Within r2SCAN+rVV10 with HSE06 band edges, Fd-3m YRh2(110) on P21/m ZrSe3(001) (remark: this method failed a lab check: a barrier's change between two metals on one substrate) is found to have an electron barrier of 0.03 eV and a hole barrier of 0.92 eV.
cubic CaO (100) with a hexagonal close-packed Lu (10-10) overlayer was studied in r2SCAN+rVV10 with HSE06 band edges (remark: this method failed a lab check: a barrier's change between two metals on one substrate), where its electron barrier equals 0.887 eV and its hole barrier equals 4.42 eV.
Within r2SCAN+rVV10 with HSE06 band edges, the ML SnS/Au (110) interface (remark: this method failed a lab check: a barrier's change between two contacts, against spectra) is found to have an electron barrier of 0.936 eV and a hole barrier of 1.20 eV.
Within r2SCAN with HSE06 band edges, TaNi2Ga on GaAs (100) (remark: this method failed its lab check) is found to have an electron barrier of 0.75 eV and a hole barrier of 0.47 eV.
orthorhombic PtO2 (100) with a tetragonal FePd (100) overlayer was studied in r2SCAN+rVV10 with HSE06 band edges (remark: this method failed a lab check: a barrier's change between two metals on one substrate), where its electron barrier equals 0.979 eV and its hole barrier equals 1.13 eV.
Ti2AlC on AlN(000-1) was studied in r2SCAN with HSE06 band edges (remark: this method failed its lab check), where its electron barrier equals 0.32 eV and its hole barrier equals 5.29 eV.
Within r2SCAN with HSE06 band edges, Fe5Si3 on Si (110) is found to have an electron barrier of 0.437 eV and a hole barrier of 0.682 eV.
Within r2SCAN with HSE06 band edges, HfPt3 on GaP (100) (remark: this method failed its lab check) is found to have an electron barrier of 1.26 eV and a hole barrier of 0.98 eV.
Within r2SCAN+rVV10 with HSE06 band edges, a W (110) coating on LaScO3 (100) is found to have an electron barrier of 1.58 eV.
Within r2SCAN+rVV10 with HSE06 band edges, GaSe (0001) [P6_3/mmc] with a rutile-type IrO2 (110) overlayer (remark: this method failed a lab check: a barrier's change between two metals on one substrate) is found to have an electron barrier of 1.91 eV and a hole barrier of -0.113 eV.
Within r2SCAN with hybrid band edges, a-Al0.9Ga0.1O1.09N0.27 on a GaN substrate (remark: a learned potential made the glass; this method failed a lab check: barrier for electrons) is found to have an electron barrier of 1.949 eV.
Within r2SCAN with HSE06 band edges, NiAl on SiGe(001) (remark: this method failed its lab check) is found to have an electron barrier of 0.65 eV and a hole barrier of 0.38 eV.
Within r2SCAN+rVV10 with HSE06 band edges, P-31m Ta2N(10-10) on Ibam Ba2ZnBi2(010) (remark: this method failed a lab check: a barrier's change between two metals on one substrate) is found to have an electron barrier of 0.23 eV and a hole barrier of -0.20 eV.
P-3m1 Ta2C(0001) on P63/mmc InSe(0001) was studied in r2SCAN+rVV10 with HSE06 band edges (remark: this method failed a lab check: a barrier's change between two metals on one substrate), where its electron barrier equals 0.55 eV and its hole barrier equals 0.57 eV.
monolayer WSe2 on Rh(111) was studied in r2SCAN+rVV10 with HSE06 band edges (remark: this method failed a lab check: a barrier's change between two contacts, against spectra), where its electron barrier equals 0.966 eV and its hole barrier equals 0.783 eV.
Within r2SCAN with HSE06 band edges, Rh2P on GaN(10-10) (remark: this method failed its lab check) is found to have an electron barrier of 1.10 eV and a hole barrier of 2.05 eV.